Simulation summary

| compound | space group | theory | result |
|---|---|---|---|
| Cu₂Pt₄Pd₃ | No. 12 | DFT (r2SCAN) | unit cell volume (18 atoms) 259.4 Å³ |
| molybdic oxide | No. 189 | DFT (r2SCAN) | volume of the conventional unit cell (12 atoms) 184.2 Å³ |
| Zn₃BeSeTe₃ | No. 8 | HISS | unit cell volume 406.9 Å³; number of formula units Z 2 |
| RuMg₂H₄ | No. 63 | DFT-PBE | unit cell volume (28 atoms) 284.8 Å³; volume per atom 10.17 Å³ |
| SnPdCe | No. 216 | MACE-MPA-0 (machine-learned potential) | unit cell volume (Z = 4) 310.4 Å³; volume per atom 25.87 Å³ |
| GaSnI2Cl | Cmcm | r²SCAN+rVV10 | conventional cell volume (Z = 4) 679.2 Å³ |
| Ga₂SeS | No. 187 | r²SCAN+rVV10 | cell volume V 184.3 Å³; number of formula units Z 2 |
| CuNaRbP | No. 11 | DFT-PBEsol | unit cell volume 201.8 Å³; number of formula units Z 2 |
| VCo₂Si₂ | No. 139 | MS1 | unit-cell volume (Z = 2) 120.6 Å³; volume per atom 12.06 Å³ |
| Ti4NiPd | P4/mmm | PET-OMat-S (machine-learned potential) | cell volume V (6 atoms) 92.48 Å³ |
| In₄NSb₃ | No. 121 | DFT (r2SCAN) | unit cell volume (Z = 2) 463.2 Å³; volume per atom 28.95 Å³ |
| PtLa | No. 63 | vdW-DF-cx | unit cell volume (Z = 4) 195.6 Å³ |